CsHg2AlTe4 (No. 23); PBEsol+D3(BJ) (remark: doubtful: it relaxed to a cell whose proportions differ from the given one's by over 8%); unit cell volume (16 atoms) 533.7 Å³
Sc8Fe2Ag (No. 44); DFT-r2SCAN; volume of the conventional unit cell (Z = 2) 458.9 Å³; volume per atom 20.86 Å³
TlInP2Se6 (P-1); DFT-r2SCAN; unit cell volume 565.0 Å³; number of atoms in the cell 20
MnFe2Co3Ni4 (No. 25); MEAM (force field); unit cell volume (10 atoms) 113.2 Å³; volume per atom 11.32 Å³
InCuSn8 (No. 21); DFT-PBEsol; unit cell volume 506.3 Å³; number of atoms in the cell 20
zirconium thallium carbide (No. 194); DFT-r2SCAN; volume of the unit cell (Z = 2) 148.4 Å³
Mn16SiGe (No. 12); DFT-PBEsol; unit cell volume 381.7 Å³; number of atoms in the cell 36
InP2N3 (No. 8); RPBE; unit cell volume 182.8 Å³; number of formula units Z 2; volume per atom 15.23 Å³
TiF3 (Pm-3m); optB88-vdW; unit-cell volume (Z = 1) 60.16 Å³; volume per atom 15.04 Å³
PtOS (No. 156); rVV10; cell volume (Z = 1) 44.44 Å³
BaSr2AlO4F (No. 140); DFT-r2SCAN; unit cell volume 533.9 Å³; number of formula units Z 4
CsCaSb (No. 129); r2SCAN+rVV10; volume of the unit cell 255.5 Å³; number of formula units Z 2